DFT results

Task: estimate the r2SCAN meta-GGA result for rhombohedral Ba3Gd2Sc2O9 [R32].
Answer: cell volume (hexagonal axes) 759.8 Å³ and number of atoms in the cell 48

Q: What does HSE06 hybrid DFT give for Ti2SiN [R-3m]?
A: The cell volume (hexagonal axes, Z = 3) is 147.9 Å³ and the volume per atom is 12.33 Å³.

Task: estimate the DFT (PBE) result for cubic Ir4ZrGa3 [Im-3m].
Answer: cell volume (16 atoms) 244.3 Å³

Task: estimate the DFT (PBE) result for epsilon-iron monosilicide [P2_13].
Answer: cell volume 88.00 Å³ and number of atoms in the cell 8